Within r2SCAN, Pt9Zn2In (space group P4/mmm) is found to have a reflectance (450 nm) of 61 %, a reflectance (550 nm) of 71 %, a reflectance (633 nm) of 61 % and a reflectance (650 nm) of 59 %.

Zr3Ir2PdZn2Al (space group Amm2) was studied in r2SCAN, where its reflectance (450 nm) equals 54 %, its reflectance (550 nm) equals 56 %, its reflectance (633 nm) equals 51 % and its reflectance (650 nm) equals 51 %.

Within r2SCAN, HoGa3 (space group Pm-3m) is found to have a reflectance (450 nm) of 72 %, a reflectance (550 nm) of 71 %, a reflectance (633 nm) of 69 % and a reflectance (650 nm) of 69 %.

Mo4Rh3Ir2 (space group C2/m) was studied in r2SCAN, where its reflectance (450 nm) equals 67 %, its reflectance (550 nm) equals 67 %, its reflectance (633 nm) equals 68 % and its reflectance (650 nm) equals 68 %.

AgAu3Si (space group Amm2) was studied in r2SCAN, where its reflectance (450 nm) equals 62 %, its reflectance (550 nm) equals 66 %, its reflectance (633 nm) equals 68 % and its reflectance (650 nm) equals 69 %.

MgHfIrGa (space group F-43m) was studied in r2SCAN, where its reflectance (450 nm) equals 43 %, its reflectance (550 nm) equals 45 %, its reflectance (633 nm) equals 46 % and its reflectance (650 nm) equals 47 %.

Sc6CrSb2 (space group P-62m) was studied in r2SCAN, where its reflectance (450 nm) equals 38 %, its reflectance (550 nm) equals 41 %, its reflectance (633 nm) equals 43 % and its reflectance (650 nm) equals 42 %.

rhombohedral ordered LaSb₀.₅P₀.₅ (space group R-3m) was studied in r2SCAN+rVV10, where its reflectance (450 nm) equals 37 %, its reflectance (550 nm) equals 31 %, its reflectance (633 nm) equals 32 % and its reflectance (650 nm) equals 33 %.

Within r2SCAN, tetragonal ordered SrCu₂Sb₀.₅As₁.₅ (space group P-4m2) is found to have a reflectance (450 nm) of 42 %, a reflectance (550 nm) of 34 %, a reflectance (633 nm) of 29 % and a reflectance (650 nm) of 31 %.

CaY5Ru4 (space group P4/mmm) was studied in r2SCAN, where its reflectance (450 nm) equals 37 %, its reflectance (550 nm) equals 45 %, its reflectance (633 nm) equals 50 % and its reflectance (650 nm) equals 51 %.

Within r2SCAN, tetragonal Hf₂TiRh₉ (space group P4/mmm) is found to have a reflectance (450 nm) of 52 %, a reflectance (550 nm) of 60 %, a reflectance (633 nm) of 61 % and a reflectance (650 nm) of 62 %.

hexagonal LaMnGe₃ (space group P6₃/mmc) was studied in r2SCAN, where its reflectance (450 nm) equals 55 %, its reflectance (550 nm) equals 53 %, its reflectance (633 nm) equals 55 % and its reflectance (650 nm) equals 55 %.

monoclinic Nb₂V₃Mo₆ (space group C2/m) was studied in r2SCAN, where its reflectance (450 nm) equals 57 %, its reflectance (550 nm) equals 61 %, its reflectance (633 nm) equals 61 % and its reflectance (650 nm) equals 62 %.

Within r2SCAN+rVV10, BaAuSb2 (space group Cmcm) is found to have a reflectance (450 nm) of 42 %, a reflectance (550 nm) of 43 %, a reflectance (633 nm) of 44 % and a reflectance (650 nm) of 44 %.

Within r2SCAN+rVV10, tetragonal Ba₂Sc₂Si₂O (space group I4/mmm) is found to have a reflectance (450 nm) of 35 %, a reflectance (550 nm) of 41 %, a reflectance (633 nm) of 37 % and a reflectance (650 nm) of 38 %.

Within r2SCAN, trigonal Sc₃NbSn₂C₂ (space group P3m1) is found to have a reflectance (450 nm) of 49 %, a reflectance (550 nm) of 51 %, a reflectance (633 nm) of 55 % and a reflectance (650 nm) of 54 %.

Within r2SCAN+rVV10, orthorhombic RbIBr₃ (space group Pmmn) is found to have a reflectance (450 nm) of 41 %, a reflectance (550 nm) of 44 %, a reflectance (633 nm) of 45 % and a reflectance (650 nm) of 45 %.

Within r2SCAN+rVV10, La3ScO (space group Pm-3m) is found to have a reflectance (450 nm) of 65 %, a reflectance (550 nm) of 70 %, a reflectance (633 nm) of 71 % and a reflectance (650 nm) of 70 %.

Within r2SCAN, trigonal LaNiPdGa (space group P-3m1) is found to have a reflectance (450 nm) of 46 %, a reflectance (550 nm) of 50 %, a reflectance (633 nm) of 49 % and a reflectance (650 nm) of 48 %.

Within r2SCAN, Ta2Mo (space group Cmcm) is found to have a reflectance (450 nm) of 51 %, a reflectance (550 nm) of 54 %, a reflectance (633 nm) of 56 % and a reflectance (650 nm) of 56 %.

Within r2SCAN, hexagonal Hf₄BiAsP₂ (space group P-6m2) is found to have a reflectance (450 nm) of 45 %, a reflectance (550 nm) of 46 %, a reflectance (633 nm) of 47 % and a reflectance (650 nm) of 48 %.

Within r2SCAN, hexagonal Sc₃Ag₂In₃ (space group P-62m) is found to have a reflectance (450 nm) of 45 %, a reflectance (550 nm) of 50 %, a reflectance (633 nm) of 56 % and a reflectance (650 nm) of 56 %.

tetragonal VFeRh₂ (space group I4/mmm) was studied in r2SCAN, where its reflectance (450 nm) equals 67 %, its reflectance (550 nm) equals 65 %, its reflectance (633 nm) equals 65 % and its reflectance (650 nm) equals 65 %.

Within r2SCAN, orthorhombic ZrNb₂P (space group Cmcm) is found to have a reflectance (450 nm) of 51 %, a reflectance (550 nm) of 52 %, a reflectance (633 nm) of 54 % and a reflectance (650 nm) of 55 %.

trigonal Hf₃CPN (space group P-3m1) was studied in r2SCAN, where its reflectance (450 nm) equals 42 %, its reflectance (550 nm) equals 52 %, its reflectance (633 nm) equals 64 % and its reflectance (650 nm) equals 66 %.

NaCu4As2 (space group R-3m) was studied in r2SCAN, where its reflectance (450 nm) equals 42 %, its reflectance (550 nm) equals 43 %, its reflectance (633 nm) equals 37 % and its reflectance (650 nm) equals 38 %.

monoclinic Y₄AsTe₂Se (space group P2/m) was studied in r2SCAN+rVV10, where its reflectance (450 nm) equals 21 %, its reflectance (550 nm) equals 22 %, its reflectance (633 nm) equals 29 % and its reflectance (650 nm) equals 34 %.

trigonal Ca₂PdZn₆ (space group P-3m1) was studied in r2SCAN, where its reflectance (450 nm) equals 71 %, its reflectance (550 nm) equals 78 %, its reflectance (633 nm) equals 78 % and its reflectance (650 nm) equals 78 %.

Within r2SCAN, tetragonal Ti₈MnCu₃ (space group P4/mmm) is found to have a reflectance (450 nm) of 55 %, a reflectance (550 nm) of 60 %, a reflectance (633 nm) of 60 % and a reflectance (650 nm) of 60 %.

ScCoAl4 (space group Cmcm) was studied in r2SCAN, where its reflectance (450 nm) equals 57 %, its reflectance (550 nm) equals 57 %, its reflectance (633 nm) equals 56 % and its reflectance (650 nm) equals 56 %.

Within r2SCAN, cubic TiCoRhSn (space group F-43m) is found to have a reflectance (450 nm) of 53 %, a reflectance (550 nm) of 57 %, a reflectance (633 nm) of 51 % and a reflectance (650 nm) of 51 %.

Within r2SCAN, orthorhombic BaAg₂AlS₄ (space group I222) is found to have a reflectance (450 nm) of 16 %, a reflectance (550 nm) of 11 %, a reflectance (633 nm) of 14 % and a reflectance (650 nm) of 14 %.